crystal; symmetry; method; remark; result
SrCa3Al4Si4; P-6m2, No. 187; DFT (r2SCAN); -; volume per atom 23 A^3/atom
Fm-3m HfN(100)/I-42d SiO2(110) junction; -; r²SCAN+rVV10; -; "shortest interatomic distance across the interface 2.00 Å; dipole potential step across the interface -1.84 eV"
Sb2S6O21; P-1, No. 2; r²SCAN+rVV10; -; "hole effective mass at 5° from the a axis 2.3 mₑ; hole effective mass at 9° from the normal to the ab plane 4.4 mₑ; hole mass 9° off the (010) normal 17 mₑ"
Cmc2_1 Rb2S3(100)/P2_1/c As2Se3(010) heterointerface; -; r²SCAN+rVV10 with HSE06 band edges; -; "VBO (Rb2S3 − As2Se3) 0.58 eV; CBO (Rb2S3 − As2Se3) 1.01 eV"
K3ClF2; Immm, No. 71; r²SCAN+rVV10; -; "electron effective mass m_e* along the b direction 0.49 mₑ; m_e*[100] 0.53 mₑ; electron effective mass along c 0.60 mₑ"
Y4OsBr4; C2/c; r²SCAN+rVV10; -; "band-gap shift per unit pressure -21.9 meV/GPa; calculated volumetric deformation potential of the energy gap 0.90 eV; bulk modulus 41.0 GPa"
ordered Mg0.5Hg0.5Se; C2/m, No. 12; DFT-LDA; doubtful: it includes the strain energy of another functional's geometry; formation energy per atom -0.7 eV atom⁻¹
Ca3AsCl3; Pm-3m; hybrid DFT (HSE06); -; "electronic dielectric constant 3.94; refr. index 1.99; birefringence magnitude 0.000; normal-incidence reflectance below the band gap 0.109; electronic part of the polarisability (α_el) 22.1 Å³ per formula unit"